HSE predicts that Ag<sub>i</sub> in amorphous Hf<sub>2</sub>Si<sub>2</sub>N<sub>2</sub>O<sub>5</sub> (remark: this method missed its lab check in oxides; a learned potential made the glass; only 2 of 6 sites gave a value) has a standard deviation over sites of the vertical level above valence band (charge +2 to +1) of 0.27 eV.
HSE gives Ge<sub>Al</sub> in amorphous Al<sub>2</sub>MgO<sub>4</sub> (remark: this method missed its lab check; a learned potential made the glass; often inside a band) a standard deviation over sites of the vertical level above valence band (charge 0 to -1) of 0.42 eV.
HSE gives Yb<sub>La</sub> in amorphous La<sub>2</sub>O<sub>3</sub> (remark: this method missed its lab check; a learned potential made the glass; often inside a band) a standard deviation over sites of the vertical level above valence band (charge 0 to -1) of 0.20 eV.
HSE predicts that W<sub>Zr</sub> in amorphous ZrSiO<sub>4</sub> (remark: this method missed its lab check; a learned potential made the glass; only 3 of 6 sites gave a value) has a standard deviation over sites of the vertical level above valence band (charge 0 to -1) of 0.37 eV.